DFT results

YCaSbS (No. 160) by hybrid DFT (HSE06) (remark: doubtful) -> theoretical energy band gap 0.20 eV
Ir3Zr4 (No. 166) by DFT (r2SCAN) -> interband contribution to ε2 at 3 eV 12, interband contribution to ε2 at 5 eV 15
PtPd5Ti6 (No. 65) by DFT (r2SCAN) -> average volume of titanium atoms by Bader partitioning 10.6 Å³, average volume of palladium atoms by Bader partitioning 19.8 Å³, average volume of platinum atoms by Bader partitioning 22.5 Å³
TiFeBi2O6 (No. 6) by r2SCAN+U -> hydrostatic pressure coefficient of the energy gap -59.2 meV/GPa, theoretical derivative of the band gap with respect to ln V 3.59 eV, theoretical rate of change of the minimum vertical gap with the natural logarithm of volume 3.59 eV, d ln M/d ln V 0.01, B 60.5 GPa
Sc2(CN2)3 (R-3c), at 300 K by DFT (r2SCAN) -> cubic anharmonic force as a percentage of the harmonic force at classical thermal displacements 15
Ga7NSb6 (No. 160) by PET-OMat-S (machine-learned potential) -> softest optical mode frequency at q = 0 (negative if unstable) -91.94 cm⁻¹
Ga3RuZr2(10-10) (No. 194), thickness t = 13.5 Å by DFT (r2SCAN) -> WF 3.66 eV
tetragonal silver indium selenide(102), terminated by AgInSe2 over AgInSe2 by r2SCAN+rVV10 -> γ_surf 0.50 J/m2
non-crystalline La0.53Hf0.47O1.73 by DFT (r2SCAN) (remark: a learned potential made the glass) -> static dielectric constant ε0 20.699
RhCo4Ir3 (No. 99), at a pressure of 1.5 GPa by DFT (PBEsol) -> net magnetization 0.70 μB per atom
tetrafluorobenzene (No. 15) by r2SCAN+rVV10 -> C 2p PDOS per atom integrated over occupied states 2.5, C 2p-band center vs. VBM (occupied states) -5.43 eV, H 1s PDOS per atom integrated over occupied states 0.7, H 1s-band center vs. VBM (occupied states) -5.94 eV, F 2p PDOS per atom integrated over occupied states 5.3, F 2p-band center vs. VBM (occupied states) -6.16 eV
Zr6TiIn (P4/mmm) by DFT (r2SCAN) -> average volume of zirconium atoms by Bader partitioning 21.8 Å³, average volume of titanium atoms by Bader partitioning 18.0 Å³, average volume of indium atoms by Bader partitioning 29.1 Å³
HfAsTe (No. 71) by r2SCAN+D4 -> atomic volume 23.2 Å3/atom
Cu4WHf (No. 216) by hybrid DFT (HSE06) (remark: doubtful) -> Hill shear modulus 70.79 GPa, Young's modulus (Voigt–Reuss–Hill average) 184.0 GPa, elastic constant C11 250.5 GPa, elastic constant C12 104.5 GPa, elastic constant C44 69.35 GPa, Poisson's ratio from the Hill-averaged bulk and shear moduli 0.300
anti-bixbyite magnesium nitride, Si_N defect, on the 8a site, fractional coordinates 0, 0, 0 by r2SCAN with HSE06 band edges (remark: further charges may be stable) -> no-phonon line energy for hole trapping by the defect in charge state -1 2.18 eV, structural relaxation energy after a defect of charge -1 captures a hole 0.49 eV, mean energy of the phonons coupled to hole capture by a centre of charge -1 61 meV, lower limit of the Huang-Rhys parameter for hole capture at q = -1 8.0, classical hole capture barrier (q = -1) 1.47 eV, PL band maximum ħω_max for radiative capture of a VBM hole in charge state -1 1.69 eV
Sn5AuSc (No. 123) by DFT (r2SCAN) -> mass density 7.878 g cm⁻³, average nearest-neighbor distance ⟨dNN⟩ 3.003 Å, a-axis length 4.364 Å, length of lattice vector c 9.245 Å, first-shell ⟨d⟩ at the Sn site 3.272 Å
IrPS (No. 198), V_S defect by r2SCAN with HSE06 band edges -> ZPL position for electron capture by a center of charge +1 1.75 eV, E_rel (e⁻ capture at q = +1) 0.26 eV, average phonon energy for electron capture in charge state +1 27 meV, lower limit on the Huang–Rhys factor for electron capture by a center of charge +1 9.8, classical electron capture barrier for charge state +1 2.10 eV, PL peak position for radiative electron capture by the +1 charge state 1.49 eV
NpKRb2Cl6 (No. 14) by r2SCAN+U -> nearest-neighbour Np–Cl distance 2.75 Å, nearest-neighbour K–Cl distance 3.07 Å, nearest-neighbour Rb–Cl distance 3.29 Å
PtTa4 (No. 87) by PET-OMat-S (machine-learned potential) -> elastic constant C44 70.95 GPa, Poisson's ratio from the Hill-averaged bulk and shear moduli 0.354, longitudinal wave velocity of the polycrystalline aggregate 4.149 km/s, polycrystalline transverse sound velocity 1.972 km/s, ΘD (elastic) 253.8 K
Y4SiSbTe2 (P2/m) by r2SCAN+rVV10 -> single-crystal elastic constant C11 119 GPa, single-crystal elastic constant C12 34.2 GPa, single-crystal elastic constant C13 45.0 GPa, single-crystal elastic constant C22 122 GPa, single-crystal elastic constant C23 46.0 GPa, single-crystal elastic constant C33 104 GPa
Ca2GeSe4 (No. 40), in the unit cell of Sr2GeSe4 by DFT (PBEsol) (remark: without LO-TO splitting) -> top zone-centre optical mode 276 cm⁻¹
PbFCl-type PrOCl (P4/nmm), at 300 K by DFT (r2SCAN) -> single-grain lattice thermal conductivity κl (a axis, 100 nm grain) 6.1 W m-1 K-1, lattice thermal conductivity along the b axis within a single 100 nm grain 6.1 W m-1 K-1, κL along c in a single 100 nm grain 1.6 W m-1 K-1
Ni2In3(0001) [P-3m1]/Au(111) [Fm-3m] by r2SCAN+rVV10 -> interfacial work of separation 2.10 J/m2, shortest interatomic distance across the interface 2.63 Å, Φ(Ni2In3) − Φ(Au) -0.814 eV
GaAl3O6 (P-1), Mg on Al's site, site 2i at 0.32 0.08 0.68 by r2SCAN with HSE06 band edges (remark: further charges may be stable) -> unpaired electron number in the q = 0 state 1, unpaired electron number in the q = -1 state 0.00
BaMnUO6 (P312) by r2SCAN+U -> Curie temperature 4.1 K, mean-field critical temperature 6.0 K, θCW 6.0 K, magnon energy bandwidth 1.5 meV, spin-wave exchange stiffness D 4.0 meV Å², exchange stiffness 0.03 pJ/m
10H-zinc sulfide (No. 186), Zn_S defect, 2a (0, 0, 0.28), allowed μi giving the lowest defect ΔHf by r2SCAN with HSE06 band edges -> formation energy (charge +2, Fermi level at VBM) -0.66 eV, formation energy (charge +1, Fermi level at VBM) 1.08 eV, formation energy (charge 0, Fermi level at VBM) 3.04 eV, formation energy (charge -1, Fermi level at VBM) 5.93 eV, formation energy (charge -2, Fermi level at VBM) 9.36 eV
zinc-blende cadmium telluride (No. 216), W_Cd defect by hybrid DFT (HSE06) -> spectral width of the emission at T = 300 K (e⁻ capture, initial q = +2) 0.30 eV
CuSnOF7 (C2/m) by r2SCAN+rVV10 -> mass density 3.98 g cm⁻³, energy relative to the most stable decomposition products 35 meV/atom, cohesive energy (E_coh) 3.65 eV per atom, electronic DOS g(EF) 0.57 per eV per atom
AlCoO3 (No. 148) by r2SCAN+U -> root-mean-square displacement of Co along one axis at 0 K 0.031 Å, root-mean-square displacement of Al along one axis at 0 K 0.041 Å, root-mean-square displacement of O along one axis at 0 K 0.047 Å
FeMn2TaC (No. 123) by DFT (r2SCAN) -> average interband contribution to Im(ε) in the 800–2500 nm range 20
CaGeO3 (I41/a), Li on Ca's site, site 8c at 0 0 0, in the growth that favours it most by r2SCAN with HSE06 band edges -> formation energy (charge +3, Fermi level at VBM) 0.32 eV, formation energy (charge +2, Fermi level at VBM) 0.81 eV, formation energy (charge 0, Fermi level at VBM) 1.80 eV, formation energy (charge -1, Fermi level at VBM) 3.33 eV
PrAlO3 (R-3c) by DFT (r2SCAN) -> single-crystal elastic constant C11 373 GPa, single-crystal elastic constant C12 138 GPa, single-crystal elastic constant C13 99.2 GPa, single-crystal elastic constant C33 432 GPa, single-crystal elastic constant C44 129 GPa, single-crystal elastic constant C14 38.3 GPa